At the DFT-r2SCAN level, CeNdS3 (cerium neodymium sulfide) (space group Pnma, orthorhombic) (remark: 4f levels left out) shows a calculated min. direct gap of 0.15 eV. According to SCAN+rVV10, SrCrF6 (strontium chromium fluoride) (space group Fm-3m, cubic) has a net magnetization of 0.25 μB/atom.